Calculated properties

[r²SCAN] Pd1 Pt6 Rh1 (P4/mmm, tetragonal): calculated band gap = 0.00 eV
[MS-PBEl] Ga3 Ge2 Ru1 Y3 (P-62m, hexagonal): calculated band gap = 0.00 eV
[HSE] Cs4Ca3F10 (I4/mmm): calculated band gap = 8.41 eV
[HSE] Al2C (P-3m1): calculated band gap = 0.00 eV
[HISS] CaInAlCl4F2 (C2): calculated band gap = 5.68 eV
[r2SCAN+U] Gd2 Mn1 O7 Sb1 (Imma, orthorhombic): calculated band gap = 0.33 eV
[r2SCAN+rVV10] NaInPaCl6 (P-31c): calculated band gap = 1.30 eV
[HSE] Br2 Ce1 Se2 (C2/m, monoclinic): calculated band gap = 1.43 eV
[r2SCAN+U] perovskite YMnO3: calculated band gap = 0.54 eV [experiment: YMnO3 (hexagonal, P63cm): optical gap 1.28 eV (single crystal, 298 K, absorption edge)]
[HSE] BaCuHg2F8 (P-1): calculated band gap = 3.74 eV
[HSE] Te8 Ti1 W1 Zr2 (C2/m, monoclinic), -4.5% biaxial strain in the (100) plane: calculated band gap = 0.00 eV
[PBEsol+DMFT] TaCoIr (Pmm2): calculated band gap = 0.00 eV
[rev-vdW-DF2] Mo3 Se8 Ta1 (P-6m2, hexagonal), +1.6% biaxial strain in the (0001) plane, other dimensions held: calculated band gap = 0.00 eV
[HSE] Cl6 Cs1 Na2 Rh1 (R-3, rhombohedral), at 2 GPa: calculated band gap = 3.71 eV
[HSE] C10H16CdN6NiO2 (C2/c, monoclinic): calculated band gap = 5.23 eV
[HSE] Ba1 F8 Na2 U1 (P1, triclinic): calculated band gap = 3.50 eV
[r²SCAN] Mg2RuSn (P63/mmc): calculated band gap = 0.00 eV
[HSE] Ni1 O6 Pt2 Zn1 (Cmmm, orthorhombic): calculated band gap = 2.55 eV
[HSE] F4 H1 Li5 (R-3m, rhombohedral): calculated band gap = 6.50 eV
[HSE] C5H4CoNO3P (P21/c): calculated band gap = 3.72 eV
[QSGW] Na2 S4 Sn1 Sr1 (I-42m, tetragonal): calculated band gap = 4.23 eV [experiment: Na2 S4 Sn1 Sr1 (trigonal, R3c): band gap 3.12 eV]
[r²SCAN] Al1 Rh1 Yb1 (Pnma, orthorhombic): calculated band gap = 0.00 eV
[r2SCAN+U+rVV10] MnZrCl6 (R-3): calculated band gap = 3.16 eV
[r2SCAN-L] Hg2 S4 Si1 (I-42m, tetragonal): calculated band gap = 1.28 eV